With r2SCAN, we obtain for Ca2SiZn5 (space group Amm2, No. 38) a shear modulus of 28 GPa and a Young's modulus of 74 GPa.
With r2SCAN, we obtain for AgAlSe2 (space group P-4m2) (+0.75% biaxial strain in the (001) plane) a lowest optical phonon at the zone centre (negative if imaginary) of 48.57 cm⁻¹, a mean lattice thermal conductivity at 300 K of 1.769 W/(m K), a lattice thermal conductivity across the c axis at 300 K of 2.131 W/(m K), a lattice thermal conductivity along the c axis at 300 K of 1.045 W/(m K) and a mean lattice thermal conductivity at 300 K with a single isotope of each element of 1.778 W/(m K).
With HSE06, we obtain for GeRu2SiY (space group I4mm, No. 107) (ε_biax = +2% in the (001) plane) an energy relative to the unstrained cell of 13.18 meV/atom and a mean in-plane stress, positive in tension of 6.175 GPa.
Calculations on oxygen on the phosphorus site in CdIn4P4Se (space group R3m, No. 160) (at (0, 0, 0.05) on Wyckoff site 3a, growth optimized to form this defect) with r2SCAN+rVV10 with HSE06 band edges yield a formation energy with Fermi level in mid gap of 1.31 eV.
With r2SCAN, we obtain for a random alloy of B0.969Al0.031As (space group F-43m) a mixing energy of 28.7 meV/atom, an interaction parameter of 1.927 eV per shared site, a density of 5.13 g/cm³ and a volume above Vegard's law of 0.1 %.
With r2SCAN, we obtain for Cu4SnTi (space group F-43m, No. 216) a log moment slope with log volume of 0.22 and a hydrostatic bulk modulus of 131 GPa.
Calculations on LaIrRhPt3 (space group Imma) with SevenNet-l3i5 (machine-learned potential) yield a bulk modulus of 186 GPa.
With r2SCAN+rVV10, we obtain for C13H22O3 (space group P21, No. 4) an electron density of states mass of 21 m_e, an effective density of conduction states at 300 K of 2.4e+21 per cm³, a distance to the next conduction band of 0.00 eV, a hole mass of 14 m_e, a hole density of states mass of 11 m_e and an effective density of valence states at 300 K of 8.7e+20 per cm³.
Calculations on AsNiTa2 (space group Amm2, No. 38) with r2SCAN yield a mean interband ε2 from 800 to 2500 nm of 30.
Calculations on Ca8Pt2Ge (space group Cm) with r2SCAN yield an electrons per atom (filled shells, Pt 5d) of 9.5, a band centre from the Fermi level (filled shells, Pt 5d) of -3.11 eV, an electrons per atom (filled shells, Ge 4s) of 1.8, a band centre from the Fermi level (filled shells, Ge 4s) of -7.92 eV, an electrons per atom (filled shells, Ge 4p) of 4.3 and a band centre from the Fermi level (filled shells, Ge 4p) of -1.60 eV.
With r2SCAN, we obtain for Mo11OsSi24(011) surface (space group P1, No. 1) a surface energy of 1.77 J/m².
With r2SCAN, we obtain for Cu6SnZn6 (space group Immm, No. 71) a nearest neighbours (Cu–Cu) of 2.46 Å, a nearest neighbours (Cu–Zn) of 2.47 Å, a nearest neighbours (Zn–Zn) of 2.57 Å and a nearest neighbours (Zn–Sn) of 2.91 Å.
Calculations on Ca2Ga3Ru2 (space group C2/m, No. 12) with r2SCAN yield an interband ε2 (0.5 eV) of 47, an interband ε2 (0.75 eV) of 24, an interband ε2 (1 eV) of 26, an interband ε2 (1.25 eV) of 24, an interband ε2 (1.5 eV) of 22 and an interband ε2 (2 eV) of 15.
With a dielectric-dependent hybrid+SOC, we obtain for the AgNbO3–NaSbO3 heterointerface on CaTiO3(001) a hole barrier from the first layer into the second of 2.06 eV, a theoretical first layer's gap of 1.93 eV and a theoretical second layer's gap of 3.93 eV.
Calculations on ordered Hf0.75Ti0.25N (space group Pmmm, No. 47) with MACE-MPA-0 (machine-learned potential) yield a formation energy of -1.80 eV per atom.
Calculations on In2N3Sr10 (space group C2/m, No. 12) with r2SCAN+rVV10 yield a mean Bader charge (Sr) of 1.16 e, a mean Bader charge (In) of -2.74 e and a mean Bader charge (N) of -2.05 e.
Calculations on Ag(111) on top of Ba5Nb4O15(0001) with r2SCAN+rVV10 (remark: this method failed a lab check: work of separation) yield a work of separation of 0.552 J/m².
With rVV10, we obtain for Br substituting for Te (site 1 of 4) in Sn5Te7 (space group P-3m1) (1 in 21) a substitution energy of -1.30 eV.
With PET-OMat-S (machine-learned potential), we obtain for AuCa2Pd (space group Fm-3m, No. 225) (remark: without LO-TO splitting) a highest zone-center phonon of 202 cm⁻¹.
With r2SCAN, we obtain for octalithium plumbate(2-1-13) surface (space group R-3, No. 148) a surface energy of 0.77 J/m².
With r2SCAN, we obtain for RhSe4Ti2 (space group C2/m, No. 12) an elastic constant (C11) of 153 GPa, an elastic constant (C12) of 60.9 GPa, an elastic constant (C13) of 58.4 GPa, an elastic constant (C22) of 158 GPa, an elastic constant (C23) of 64.3 GPa and an elastic constant (C33) of 149 GPa.
With HSE06+SOC, we obtain for conduction-band electrons in Ba5Sn3 (space group I4/mcm, No. 140) a Seebeck coefficient at 300 K (doping 1e+18 per cm³) of 46 μV/K, a Seebeck coefficient at 300 K (doping 1e+19 per cm³) of 42 μV/K, a Seebeck coefficient at 300 K (doping 1e+20 per cm³) of -18 μV/K and a Seebeck coefficient at 300 K (doping 1e+21 per cm³) of -33 μV/K.
With r2SCAN+rVV10, we obtain for CuAu-ordered copper indium diselenide (300 K) a cubic forces at classical thermal displacements percent of harmonic of 22, a four phonon percent of heat carrying phonons scattering of 22 and a tunnelling percent of conductivity of 1.
With r2SCAN, we obtain for InNi2Pa2 (space group P4/mbm, No. 127) a density of 11.84 g/cm³, an energy above competing phases of -90 meV/atom, a cohesive energy of 5.30 eV/atom and a states at Fermi level of 0.57 per eV per atom.